cubic GaMo4Se8 was studied in GGA-PBE, where its cell volume V equals 1089 Å³ and its number of atoms in the cell equals 52.
C5NbSi3Ti (P3m1) was studied in GGA-PBEsol, where its cell volume V equals 115.8 Å³ and its number of atoms in the cell equals 10.
CuSc2Y (Cmcm) was studied in PET-OMAD-S (machine-learned potential), where its cell volume V equals 353.6 Å³ and its number of atoms in the cell equals 16.
ClCo2N (P3m1) was studied in MACE-MPA-0 (machine-learned potential) (remark: doubtful: it relaxed to a cell whose proportions differ from the given one's by over 8%), where its cell volume V equals 56.96 Å³, its number of formula units Z equals 1 and its volume per atom equals 14.24 Å³.
Within PBEsol+SOC, Ga4AlP4As (Imm2) is found to have a cell volume V of 413.3 Å³ and a number of atoms in the cell of 20.
AlGa2Ru12 (I4/m) was studied in GGA-PBEsol, where its cell volume V (30 atoms) equals 405.0 Å³.
Cr10O16Sr3 (Pmm2) was studied in r2SCAN+U, where its cell volume V equals 711.1 Å³, its number of formula units Z equals 2 and its volume per atom equals 12.26 Å³.
Within r2SCAN meta-GGA, GdGePd2Si (Cmcm) is found to have a cell volume V of 355.5 Å³ and a number of atoms in the cell of 20.
Within r2SCAN meta-GGA, Co6MoTa (P-6m2) is found to have a cell volume V of 91.20 Å³ and a number of formula units Z of 1.
Within r2SCAN meta-GGA, BaO6PV (P312) is found to have a cell volume V of 116.0 Å³ and a number of atoms in the cell of 9.
AgGeMg2 (P4/mmm) was studied in r2SCAN meta-GGA, where its cell volume V equals 73.92 Å³, its number of formula units Z equals 1 and its volume per atom equals 18.48 Å³.
Within r2SCAN meta-GGA, CdGeLi2S2Se2 (C2) is found to have a cell volume V (Z = 2) of 364.1 Å³.
Within MACE-MPA-0 (machine-learned potential), MoWZr (I4mm) is found to have a cell volume V (6 atoms) of 106.8 Å³ and a volume per atom of 17.79 Å³.
Within r2SCAN meta-GGA, Pt5V (Cmmm) is found to have a cell volume V of 179.2 Å³, a number of atoms in the cell of 12 and a volume per atom of 14.93 Å³.
GaNd3O6 (Cmc21) was studied in HSE06 hybrid DFT, where its cell volume V (Z = 4) equals 595.6 Å³.
Within GGA-PBEsol, TiWO5 (I4mm) is found to have a cell volume V (14 atoms) of 241.0 Å³.
Ir3Ta (I4/mmm) was studied in MACE-MPA-0 (machine-learned potential), where its cell volume V (Z = 4) equals 242.2 Å³.
Within rigid-ion Morse (force field), O4SiZr (Cmc21) is found to have a cell volume V of 584.9 Å³ and a number of formula units Z of 4.
AsCoCr (Pnma) was studied in r2SCAN meta-GGA, where its cell volume V (12 atoms) equals 159.7 Å³ and its volume per atom equals 13.31 Å³.
Within optB88-vdW, Ge4TaV (C2/m) is found to have a cell volume V (12 atoms) of 195.6 Å³.
Within MACE-MPA-0 (machine-learned potential), Bi2O2S (Pnnm) is found to have a cell volume V of 184.1 Å³ and a number of formula units Z of 2.
Within r2SCAN meta-GGA, N2NbTa (Pmma) is found to have a cell volume V of 84.97 Å³ and a number of formula units Z of 2.
Within rVV10, BiGeS7Sb3 (P3m1) is found to have a cell volume V (Z = 1) of 297.7 Å³.
Within r2SCAN meta-GGA, Na2MgIn7 (P-4m2) is found to have a cell volume V of 277.1 Å³, a number of atoms in the cell of 10 and a volume per atom of 27.71 Å³.
Ce4O9Sr3 (C2/m) was studied in r2SCAN meta-GGA, where its cell volume V equals 1080 Å³ and its number of formula units Z equals 4.
Within r2SCAN+rVV10, NbNi2As3 (Pnma) is found to have a cell volume V of 361.4 Å³ and a number of atoms in the cell of 24.
RaCuN (Cmcm) was studied in r2SCAN+rVV10, where its cell volume V equals 270.6 Å³, its number of formula units Z equals 4 and its volume per atom equals 22.55 Å³.
Zr3MnO (Pm-3m) was studied in r2SCAN+rVV10, where its cell volume V (Z = 1) equals 87.27 Å³.
Li2O6PbTe (P312) was studied in r2SCAN+rVV10, where its cell volume V equals 102.5 Å³ and its number of atoms in the cell equals 10.
Cd3Mg2O6Zn (C2/m) was studied in r2SCAN meta-GGA, where its cell volume V (Z = 2) equals 268.8 Å³.
Pt3In2 (P63/mmc) was studied in r2SCAN meta-GGA, where its cell volume V (20 atoms) equals 377.2 Å³.
Within r2SCAN+rVV10, N13Si10 (P-6) is found to have a cell volume V (46 atoms) of 465.5 Å³.